crystal, symmetry, theory, result
Cs2TeI6, Fm-3m, MACE-MPA-0 (machine-learned potential), cell volume V 1785 Å³; number of formula units Z 4
CaPbC2O6, R-3, MACE-MPA-0 (machine-learned potential), "volume of the conventional unit cell (hexagonal axes, 30 atoms) 419.1 Å³"
TcRb2CsO4, "I-4, no. 82", PBEsol+U, unit cell volume 349.4 Å³; number of formula units Z 2
PbMgSi2Sb4, "I-4, no. 82", PBEsol, volume of the unit cell 479.2 Å³; number of atoms in the cell 16